Simulation summary

trigonal YScInN3 (P3m1, No. 156)
functional: PBE
volume of the unit cell (6 atoms): 78.41 Å³
volume per atom: 13.07 Å³

SnGeS3 (P21/c)
functional: LAK
volume of the unit cell: 551.2 Å³
number of formula units Z: 4

monoclinic Li4MgSeO6 (C2, No. 5)
functional: r2SCANh
unit cell volume (24 atoms): 204.7 Å³

hexagonal ScTaN2 (P63/mmc, No. 194)
functional: r2SCAN
cell volume V (8 atoms): 85.68 Å³
volume per atom: 10.71 Å³

rhombohedral CrTiCl6 (R3, No. 146)
functional: r2SCAN+U
unit cell volume (hexagonal axes, Z = 3): 595.0 Å³

orthorhombic LiLaSiS4 (Ama2, No. 40)
functional: PBE
unit-cell volume: 621.3 Å³
number of formula units Z: 4

orthorhombic ThO2 (Pnma, No. 62)
functional: r2SCAN
volume of the unit cell (Z = 4): 164.7 Å³
volume per atom: 13.73 Å³

cubic LiAu2Al (Fm-3m, No. 225)
functional: LDA
volume of the unit cell (Z = 4): 233.3 Å³

hexagonal Nb2SnB (P63/mmc, No. 194)
functional: r2SCAN+rVV10
unit cell volume: 130.2 Å³
number of atoms in the cell: 8

tetragonal NaBiS2 (I41/amd, No. 141)
functional: PBE+D3(BJ)
unit-cell volume (Z = 4): 363.7 Å³

HgTeSe2 (P42/ncm)
functional: r2SCAN+rVV10
cell volume (Z = 4): 513.8 Å³
volume per atom: 32.11 Å³

high tridymite (SiO2)
functional: non-SCC DFTB (tight binding)
cell volume V (Z = 4): 194.6 Å³